r²SCAN predicts that SrFeOS (P21/m) has a magnetic moment per atom of 0.0 μ_B/atom.
r²SCAN+rVV10 gives YAl3Se6 (P-31m) a magnetic moment per atom of 0.0 μ_B/atom.
r²SCAN+U+rVV10 gives C2H12Fe2N2O10P2 (P2_1/c) a magnetic moment per atom of 0.0 μ_B/atom.
r²SCAN gives TiFeSi2 (Pbam) a magnetic moment per atom of 0.0 μ_B/atom.
r²SCAN predicts that GdAsO3 (Cm) (remark: the magnetic order is undecided) has a magnetic moment per atom of 0.5 μ_B/atom.
r²SCAN+rVV10 gives AuNbSbTe4 (R3m) (remark: the magnetic order is undecided) a magnetic moment per atom of 0.0 μ_B/atom.
HSE predicts that vanadium monoxide (VO) (Cmcm) has a magnetic moment per atom of 0.0 μ_B/atom.
r²SCAN predicts that Re5CN (P-3m1) has a magnetic moment per atom of 0.0 μ_B/atom.